Simulation summary

| crystal | space group | case | theory | remark | result |
|---|---|---|---|---|---|
| Zr3ZnO | No. 63 | - | r2SCAN meta-GGA | - | energy above hull 0.0 meV/atom; cohesive energy 5.61 eV/atom; states at Fermi level 0.63 per eV per atom; unenhanced Sommerfeld coefficient 7.35 mJ/(mol K²); density 6.96 g/cm³ |
| NbNi2B2 | No. 36 | - | r2SCAN meta-GGA | - | energy above hull 29 meV/atom; cohesive energy 6.16 eV/atom; states at Fermi level 0.51 per eV per atom; unenhanced Sommerfeld coefficient 6.00 mJ/(mol K²); density 7.92 g/cm³ |
| PtIn6Ge2 | No. 189 | - | r2SCAN meta-GGA | - | energy above hull 107 meV/atom; cohesive energy 3.19 eV/atom; states at Fermi level 0.40 per eV per atom; unenhanced Sommerfeld coefficient 8.55 mJ/(mol K²); density 8.40 g/cm³; formation energy with spin-orbit coupling -0.095 eV/atom |
| Cu3Au-type TiIr3 | - | - | DFT (PBEsol) | - | lowest optical phonon at the zone centre (negative if imaginary) 133.7 cm⁻¹; mean linear thermal expansion coefficient at 300 K 6.525 10⁻⁶/K; mean Grüneisen parameter at 300 K 2.272; heat capacity at constant pressure at 300 K 97.28 J/(mol K); entropy at 298.15 K 130.20 J/(mol K) |
| HfAuCuIn | F-43m | - | DFT (PBEsol) | - | lowest optical phonon at the zone centre (negative if imaginary) 105.6 cm⁻¹; mean linear thermal expansion coefficient at 300 K 12.27 10⁻⁶/K; mean Grüneisen parameter at 300 K 2.251; heat capacity at constant pressure at 300 K 100.68 J/(mol K); entropy at 298.15 K 178.72 J/(mol K) |
| Ba2Ru3O8 | No. 12 | - | r2SCAN meta-GGA | - | vibrational entropy (50 K) 26 J/(mol K); vibrational entropy (100 K) 81 J/(mol K); vibrational entropy (200 K) 188 J/(mol K); vibrational entropy (298 K) 281 J/(mol K); vibrational entropy (600 K) 480 J/(mol K); vibrational entropy (1000 K) 638 J/(mol K) |
| scheelite-type neodymium orthoarsenate (NdAsO4) | - | - | r2SCAN meta-GGA | - | vibrational entropy (50 K) 6.6 J/(mol K); vibrational entropy (100 K) 28.2 J/(mol K); vibrational entropy (200 K) 75.0 J/(mol K); vibrational entropy (298 K) 114.6 J/(mol K); vibrational entropy (600 K) 202.2 J/(mol K); vibrational entropy (1000 K) 273.6 J/(mol K) |
| glassy 69.1In2O3·14.1SnO2·16.7ZnO | - | - | r2SCAN+rVV10 | a learned potential made the glass | vibrational entropy at 300 K 2.69 k_B per atom; zero-point energy 60.2 meV/atom |
| Ca3Ag7Ga2 | No. 166 | - | r2SCAN meta-GGA | - | energy above hull 67 meV/atom; cohesive energy 2.92 eV/atom; states at Fermi level 0.44 per eV per atom; unenhanced Sommerfeld coefficient 12.5 mJ/(mol K²); density 6.73 g/cm³ |
| Y8Ge5S | No. 82 | - | r2SCAN meta-GGA | - | energy above hull 71 meV/atom; cohesive energy 5.07 eV/atom; states at Fermi level 0.54 per eV per atom; unenhanced Sommerfeld coefficient 17.9 mJ/(mol K²); density 5.43 g/cm³ |
| ScNiZn | No. 74 | - | PBEsol+DMFT | - | electronic heat capacity coefficient γ 5.637 mJ/(mol K²) |
| VO(OH)2 | C2/c | - | r2SCAN+U+rVV10 | - | isochoric heat capacity (50 K) 6.6 J/(mol K); isochoric heat capacity (100 K) 24.6 J/(mol K); isochoric heat capacity (200 K) 57.6 J/(mol K); isochoric heat capacity (298 K) 79.2 J/(mol K); isochoric heat capacity (600 K) 111.6 J/(mol K); isochoric heat capacity (1000 K) 127.8 J/(mol K) |
| BaMn2Si2O7 | No. 15 | - | harmonic phonons (r2SCAN+U, with PBEsol+U's Born charges) | - | ratio of the lowest phonon gap's upper edge to its lower (1 if there is no gap) by r2SCAN+U 1.07; zero-point energy by r2SCAN+U 76.6 meV per atom; vibrational entropy at 298 K by r2SCAN+U 245 J/(mol K); harmonic heat capacity at 298 K by r2SCAN+U 214 J/(mol K) |
| Ta3NbMn8 | No. 156 | - | r2SCAN meta-GGA | - | energy above hull 0.0 meV/atom; cohesive energy 4.76 eV/atom; states at Fermi level 0.74 per eV per atom; unenhanced Sommerfeld coefficient 21.1 mJ/(mol K²); density 10.36 g/cm³; formation energy with spin-orbit coupling -0.089 eV/atom |
| CaMgAg | No. 62 | - | r2SCAN meta-GGA | - | isochoric heat capacity (50 K) 28.5 J/(mol K); isochoric heat capacity (100 K) 54.0 J/(mol K); isochoric heat capacity (200 K) 68.4 J/(mol K); isochoric heat capacity (298 K) 71.7 J/(mol K); isochoric heat capacity (600 K) 74.1 J/(mol K); isochoric heat capacity (1000 K) 74.7 J/(mol K) |
| Mn3Ir | No. 139 | - | PBEsol+DMFT | - | electronic heat capacity coefficient γ 33.892 mJ/(mol K²) |
| Mo3B2 | No. 127 | - | r2SCAN meta-GGA | - | heat capacity at constant pressure at 300 K 102.5 J/(mol K); specific heat at 300 K 0.331 J/(g K); electrons part of heat capacity 1.5 J/(mol K) |
| La4RuZn | No. 15 | - | r2SCAN meta-GGA | - | energy above hull 86 meV/atom; cohesive energy 4.12 eV/atom; states at Fermi level 1.08 per eV per atom; unenhanced Sommerfeld coefficient 15.30 mJ/(mol K²); density 6.26 g/cm³ |
| ZrZn5 | No. 191 | - | r2SCAN meta-GGA | - | energy above hull 60 meV/atom; cohesive energy 2.37 eV/atom; states at Fermi level 0.33 per eV per atom; unenhanced Sommerfeld coefficient 4.68 mJ/(mol K²); density 7.53 g/cm³ |
| Zr6Ni16Al7 | Fm-3m | - | r2SCAN meta-GGA | - | energy above hull 0.0 meV/atom; cohesive energy 5.23 eV/atom; states at Fermi level 0.71 per eV per atom; unenhanced Sommerfeld coefficient 48.1 mJ/(mol K²); density 7.11 g/cm³ |
| Pt2CuAl | No. 123 | - | DFT (PBEsol) | - | lowest optical phonon at the zone centre (negative if imaginary) 99.17 cm⁻¹; mean linear thermal expansion coefficient at 300 K 9.757 10⁻⁶/K; mean Grüneisen parameter at 300 K 2.267; heat capacity at constant pressure at 300 K 95.96 J/(mol K); entropy at 298.15 K 135.36 J/(mol K) |
| Ba2CuAs2 | No. 12 | - | r2SCAN+rVV10 | - | energy above hull 28 meV/atom; cohesive energy 3.98 eV/atom; states at Fermi level 0.012 per eV per atom; unenhanced Sommerfeld coefficient 0.15 mJ/(mol K²); density 5.84 g/cm³ |
| Co3PtAl4 | No. 123 | - | r2SCAN meta-GGA | - | energy above hull 33 meV/atom; cohesive energy 4.93 eV/atom; states at Fermi level 0.24 per eV per atom; unenhanced Sommerfeld coefficient 4.56 mJ/(mol K²); density 8.15 g/cm³; formation energy with spin-orbit coupling -0.640 eV/atom |
| Zr2NiP2(10-10) slab | No. 194 | film thickness 6.5 Å | PBEsol+DMFT | - | electronic heat capacity coefficient γ 5.415 mJ/(mol K²) |